Ni2Ge2STe3 [R3m] by N12 -> cell volume (hexagonal axes) 518.0 Å³, number of formula units Z 3
tetragonal CrMo8 [I4/mmm] by HSE06 hybrid DFT -> conventional cell volume 269.7 Å³, number of atoms in the cell 18
rhombohedral MoTa4 [R-3m] by LAK -> unit cell volume (hexagonal axes, 15 atoms) 275.5 Å³
rhombohedral SnMgCS [R3m] by GGA-PBEsol -> cell volume (hexagonal axes, 12 atoms) 241.5 Å³